Simulation summary

When CoFe (Pm-3m) is measured, the saturation moment per atom is 2.5 μB (ordered CsCl type, 298 K, atomically ordered, approximate value).
Q: What does LDA give for B2 CoFe in Pm-3m?
A: The net magnetic moment μ is 2.15 μ_B/atom.

Q: What does r²SCAN give for NaSeO2Cl in P21/m, #11?
A: The conduction-band density-of-states effective mass is 2.3 mₑ, the conduction band effective density of states N_c at 300 K is 8.8e+19 cm^-3, the energy distance from the lowest conduction band to the next is 1.56 eV, the hole mass is 4.0 mₑ, the valence-band density-of-states effective mass is 7.6 mₑ and the effective density of states in the valence band at 300 K is 5.3e+20 cm^-3.

Task: estimate the r²SCAN+U result for Li2CrSnF6 in P1, #1.
Answer: ΔH_f -2.75 eV/atom

Q: What does r²SCAN give for Zr2Ti in Cmcm, #63?
A: The C44 is 43.3 GPa, the C55 is 40.9 GPa and the C66 is 44.3 GPa.

Q: What does r²SCAN give for Ca5Pd2Sn in I4/mcm, #140?
A: The bulk resistivity times mean free path along the axis where the product is largest is 33.8 ×10⁻¹⁶ Ω m² and the spin polarisation of the current is -4 %.

Task: estimate the r²SCAN result for sodium zinc orthosilicate (Na2ZnSiO4) in Pna21, #33.
Answer: rms displacement u_rms of Na along [100] at T = 298 K 0.130 Å, Na rms displacement from equilibrium along b, ⟨u_b²⟩^(1/2), at 298 K 0.148 Å, rms displacement of Na along c at 298 K 0.104 Å, rms displacement u_rms of Zn along [100] at T = 298 K 0.094 Å, Zn rms displacement from equilibrium along b, ⟨u_b²⟩^(1/2), at 298 K 0.092 Å and rms displacement of Zn along c at 298 K 0.087 Å

Q: What does HSE give for ScCd2BiO6 in R3, #146 (same cell size and shape as ScZn2BiO6)?
A: The theoretical bandgap is 3.32 eV.

Q: What does r²SCAN give for Pt5Au3 in Pmmm, #47?
A: The interband ε_2 averaged over 800–2500 nm is 48.

Q: What does r²SCAN give for Zr3Cu4Si6 in I4/mmm, #139?
A: The spectral reflectance R(λ) at 450 nm is 48 %, the spectral reflectance R(λ) at 550 nm is 53 %, the spectral reflectance R(λ) at 633 nm is 57 % and the spectral reflectance R(λ) at 650 nm is 57 %.

Q: What does r²SCAN+rVV10 give for K2UAsS5 in Cmc21, #36?
A: The ΔE_hull is 85 meV per atom, the cohesive energy of the solid is 4.08 eV/atom, the density ρ is 3.73 g/cc and the formation energy E_f calculated with spin–orbit coupling (SOC) is -1.170 eV/atom.

Q: What does r²SCAN give for Ce2Sc2Si2C in I4/mmm, #139?
A: The Ce 5d contribution to N(E_F) in states per eV per Ce atom is 0.17, the Ce 4f contribution to N(E_F) in states per eV per Ce atom is 0.94, the Sc 3d contribution to N(E_F) in states per eV per Sc atom is 0.058, the Si 3p contribution to N(E_F) in states per eV per Si atom is 0.057 and the C 2p contribution to N(E_F) in states per eV per C atom is 0.036.

Task: estimate the GGA-PBEsol result for Sc2TaNbO8 in P-1.
Answer: theoretical bandgap 2.34 eV

Task: estimate the r²SCAN result for Zr2CrCo3 in R-3m, #166.
Answer: m(Zr) -0.41 μ_B, m(Cr) 2.24 μ_B and m(Co) 1.42 μ_B

Q: What does revTPSS give for Pb2CaMoO6 in C2/m (on the lattice of Ba2CaMoO6)?
A: The theoretical bandgap is 1.36 eV.

Q: What does rev-vdW-DF2 give for Ga3SeS2 in P-1 (remark: doubtful: it includes the strain energy of another functional's geometry)?
A: The ΔH_f is -0.66 eV/atom.

Experiment gives Ba2BiInSe5 (Cmc21) a band gap of 1.4 eV.
Q: What does DD-RSH-CAM with spin-orbit coupling give for Ba2BiInSe5 in Cmc21, #36?
A: The theoretical bandgap is 1.91 eV.